When monoclinic Ni₃PdGe₄ (Pm, #6) is calculated with r2SCAN, the plasma energy ħω_p is 4.88 eV, the square root of the mean-square Fermi velocity is 6.63 ×10⁵ m/s, the resistivity–mean free path product (ρλ) is 14.4 ×10⁻¹⁶ Ω m², the lowest plasma frequency ωp is 4.32 eV, the maximum plasma frequency is 5.22 eV and the ρλ along the most favorable axis is 12.5 ×10⁻¹⁶ Ω m².
We ran r2SCAN on tetragonal MgZr₅Ru₄ (P4/mmm, #123) and found that its plasma energy ħω_p is 2.75 eV, its square root of the mean-square Fermi velocity is 4.42 ×10⁵ m/s, its resistivity–mean free path product (ρλ) is 32.7 ×10⁻¹⁶ Ω m², its lowest plasma frequency ωp is 1.72 eV, its maximum plasma frequency is 3.13 eV and its ρλ along the most favorable axis is 25.8 ×10⁻¹⁶ Ω m².
When tetragonal Cr₃FeAl₂ (P4mm, #99) is calculated with r2SCAN, the plasma energy ħω_p is 1.77 eV, the square root of the mean-square Fermi velocity is 1.99 ×10⁵ m/s, the resistivity–mean free path product (ρλ) is 33.6 ×10⁻¹⁶ Ω m², the lowest plasma frequency ωp is 1.62 eV, the maximum plasma frequency is 1.85 eV and the ρλ along the most favorable axis is 30.7 ×10⁻¹⁶ Ω m².
We ran r2SCAN on hexagonal Ti₃NiIr₂Al₃ (P6̄2m, #189) and found that its plasma energy ħω_p is 1.39 eV, its square root of the mean-square Fermi velocity is 2.53 ×10⁵ m/s, its resistivity–mean free path product (ρλ) is 65.5 ×10⁻¹⁶ Ω m², its lowest plasma frequency ωp is 0.87 eV, its maximum plasma frequency is 2.07 eV and its ρλ along the most favorable axis is 31.0 ×10⁻¹⁶ Ω m².
When tetragonal YCu₄P₂ (P4₂/mnm, #136) is calculated with r2SCAN, the plasma energy ħω_p is 4.19 eV, the square root of the mean-square Fermi velocity is 6.26 ×10⁵ m/s, the resistivity–mean free path product (ρλ) is 19.1 ×10⁻¹⁶ Ω m², the lowest plasma frequency ωp is 4.06 eV, the maximum plasma frequency is 4.26 eV and the ρλ along the most favorable axis is 18.3 ×10⁻¹⁶ Ω m².
When rhombohedral Hf₂Ni₃Sn₂ (R3m, #160) is calculated with r2SCAN, the plasma energy ħω_p is 2.46 eV, the square root of the mean-square Fermi velocity is 3.13 ×10⁵ m/s, the resistivity–mean free path product (ρλ) is 26.0 ×10⁻¹⁶ Ω m², the lowest plasma frequency ωp is 2.45 eV, the maximum plasma frequency is 2.49 eV and the ρλ along the most favorable axis is 25.0 ×10⁻¹⁶ Ω m².
When rhombohedral Hf₂Co₃Zn (R3̄m, #166) is calculated with r2SCAN, the plasma energy ħω_p is 3.61 eV, the square root of the mean-square Fermi velocity is 3.03 ×10⁵ m/s, the resistivity–mean free path product (ρλ) is 13.2 ×10⁻¹⁶ Ω m², the lowest plasma frequency ωp is 3.47 eV, the maximum plasma frequency is 3.86 eV and the ρλ along the most favorable axis is 11.7 ×10⁻¹⁶ Ω m².
We ran r2SCAN on Ba4Ga3Si (Pmm2) and found that its plasma energy ħω_p is 1.03 eV, its square root of the mean-square Fermi velocity is 1.93 ×10⁵ m/s, its resistivity–mean free path product (ρλ) is 101 ×10⁻¹⁶ Ω m², its lowest plasma frequency ωp is 0.73 eV, its maximum plasma frequency is 1.33 eV and its ρλ along the most favorable axis is 69.8 ×10⁻¹⁶ Ω m².